BaMgGe [P4/nmm] | DFT-r2SCAN | interband ε2 (0.5 eV): 7.3 | interband ε2 (0.75 eV): 4.3 | interband ε2 (1 eV): 3.9 | interband ε2 (1.25 eV): 5.1 | interband ε2 (1.5 eV): 6.0 | interband ε2 (2 eV): 22
tetragonal TaTe4(100)/hexagonal Ru(0001) | r2SCAN+rVV10 | work of separation: 1.72 J/m² | shortest distance across: 2.53 Å | contact potential: -0.532 eV
InGaP (25% In)/ZnSeTe (18.75% Te), coherently strained to (110)-oriented Ge | HSE06 + spin-orbit coupling | hole barrier from the first layer into the second: 0.132 eV | calculated first layer's gap: 1.904 eV | calculated second layer's gap: 2.020 eV
CsLiCdP2O7 [Pmc21] | DFT-r2SCAN | mean electron mass: 0.58 electron masses